First-principles data

- Ti<sub>5</sub>Si<sub>3</sub>(10-10) [P6<sub>3</sub>/mcm] on top of ZnSiN<sub>2</sub>(010) [Pna2<sub>1</sub>]: r2SCAN+rVV10 with HSE06 band edges (remark: this method failed a lab check: a barrier's change between two metals on one substrate) n-type Schottky barrier height 1.99 eV, p-type Schottky barrier height 2.89 eV
- Pt(001) on MgO(001) (rock salt structure): r2SCAN+rVV10 with HSE06 band edges n-type Schottky barrier height 4.20 eV
- Ag(111) [Fm-3m] on top of MgSc<sub>2</sub>S<sub>4</sub>(110) [Fd-3m]: r2SCAN+rVV10 with HSE06 band edges (remark: this method failed a lab check: a barrier's change between two metals on one substrate) n-type Schottky barrier height 0.388 eV, p-type Schottky barrier height 2.22 eV
- Ta<sub>5</sub>Si<sub>3</sub> on top of Si(100), with Hf segregated at the interface: r2SCAN with HSE06 band edges (remark: this method failed its lab check) n-type Schottky barrier height 0.44 eV, p-type Schottky barrier height 0.68 eV